Computed values

triclinic Ga$_{4}$Te$_{5}$S (No. 1) was studied in PBE, where its unit cell volume equals 316.6 Å³, its number of formula units Z equals 1 and its volume per atom equals 31.66 Å³.
tetragonal Cu$_{2}$IrMg (No. 123) was studied in MS-B86bl, where its unit cell volume equals 53.01 Å³ and its number of atoms in the cell equals 4.
Within HSE06, trigonal Y$_{2}$WO$_{6}$ (No. 150) is found to have a unit cell volume of 360.4 Å³ and a number of formula units Z of 3.
Within rev-vdW-DF2, HfNbSnS6 (P312) is found to have a unit cell volume (Z = 1) of 196.6 Å³ and a volume per atom of 21.84 Å³.
Within r2SCAN, monoclinic Al$_{26}$O$_{38}$(O$_{2}$) (No. 12) is found to have a unit cell volume of 1295 Å³ and a number of formula units Z of 2.
Within PET-OMat-S (machine-learned potential), hexagonal Zn$_{2}$WMoN$_{4}$ (No. 187) is found to have a unit cell volume (8 atoms) of 80.56 Å³ and a volume per atom of 10.07 Å³.
Within PET-MAD-S 1.6 (machine-learned potential), orthorhombic Ti$_{2}$VGe$_{6}$ (No. 21) is found to have a unit cell volume (Z = 2) of 274.9 Å³ and a volume per atom of 15.27 Å³.
ScSeCl (Pmmn) was studied in r²SCAN+D3(BJ), where its unit cell volume equals 147.7 Å³ and its number of atoms in the cell equals 6.
Within HSE06, tetragonal Pb$_{2}$MgSnTe$_{4}$ (No. 99) is found to have a unit cell volume of 257.2 Å³, a number of formula units Z of 1 and a volume per atom of 32.14 Å³.
Within r2SCAN, K2MgGeCl6 (R-3) is found to have a unit cell volume (hexagonal axes) of 780.7 Å³ and a number of formula units Z of 3.
PdPtGe (P63mc) was studied in PET-OMAD-S (machine-learned potential), where its unit cell volume equals 92.98 Å³ and its number of formula units Z equals 2.
Ti3O5(OH)2 (C2/m) was studied in HSE06, where its unit cell volume equals 562.6 Å³ and its number of atoms in the cell equals 48.
orthorhombic Ag$_{2}$CuSn (No. 31) was studied in MACE-MPA-0 (machine-learned potential), where its unit cell volume equals 142.3 Å³, its number of atoms in the cell equals 8 and its volume per atom equals 17.78 Å³.
tetragonal GeSeS (No. 81) was studied in r²SCAN+rVV10, where its unit cell volume equals 1805 Å³ and its number of atoms in the cell equals 72.
Within PBE, orthorhombic TaNbCN (No. 25) is found to have a unit cell volume (Z = 1) of 45.36 Å³ and a volume per atom of 11.34 Å³.
tetragonal CuAlBr$_{4}$ (No. 112) was studied in r²SCAN+rVV10, where its unit cell volume (12 atoms) equals 333.6 Å³ and its volume per atom equals 27.80 Å³.
cubic CuCl$_{2}$ (No. 225) was studied in PBE+D4, where its unit cell volume (Z = 4) equals 226.6 Å³ and its volume per atom equals 18.88 Å³.
Within SevenNet-0 (machine-learned potential), trigonal Pt$_{2}$Si$_{3}$ (No. 164) is found to have a unit cell volume (5 atoms) of 80.07 Å³ and a volume per atom of 16.01 Å³.
monoclinic Cd$_{2}$Hg$_{2}$ZnS$_{5}$ (No. 8) was studied in PET-MAD-S 1.6 (machine-learned potential), where its unit cell volume equals 487.4 Å³ and its number of atoms in the cell equals 20.
orthorhombic U$_{2}$CrMn$_{3}$ (No. 40) was studied in PBE, where its unit cell volume equals 347.8 Å³ and its number of formula units Z equals 4.
orthorhombic SnMoN (No. 62) was studied in r²SCAN+rVV10, where its unit cell volume equals 182.9 Å³ and its number of atoms in the cell equals 12.
tetragonal AsVO$_{4}$ (No. 141) was studied in LDA, where its unit cell volume (24 atoms) equals 283.5 Å³.
Within r2SCAN, tetragonal Rb$_{2}$MgCdAs$_{2}$ (No. 115) is found to have a unit cell volume of 174.5 Å³ and a number of formula units Z of 1.
Within MS2, HfGe (Fm-3m) is found to have a unit cell volume of 154.6 Å³ and a number of atoms in the cell of 8.
Within PBE, FeNbS4 (Cmmm) is found to have a unit cell volume of 217.1 Å³, a number of formula units Z of 2 and a volume per atom of 18.09 Å³.
orthorhombic BaCuB$_{2}$O$_{5}$ (No. 47) was studied in r2SCAN, where its unit cell volume (Z = 2) equals 238.5 Å³.
Within r²SCANh, orthorhombic BaEr$_{2}$CuO$_{5}$ (No. 62) is found to have a unit cell volume (36 atoms) of 476.3 Å³.
Mg3NiPd2 (Cmmm) was studied in r2SCAN, where its unit cell volume equals 181.0 Å³ and its number of atoms in the cell equals 12.
Li3LuF6 (P-31c) was studied in r2SCAN, where its unit cell volume (20 atoms) equals 242.0 Å³.
tetragonal Sr$_{2}$Mg$_{5}$Si$_{3}$ (No. 99) was studied in r2SCAN, where its unit cell volume equals 239.4 Å³ and its number of atoms in the cell equals 10.
Within PBEsol, rhombohedral AuCuF$_{6}$ (No. 148) is found to have a unit cell volume (hexagonal axes) of 339.1 Å³ and a number of atoms in the cell of 24.
V4SiAs4 (P21/m) was studied in r²SCAN+rVV10, where its unit cell volume (18 atoms) equals 272.3 Å³ and its volume per atom equals 15.13 Å³.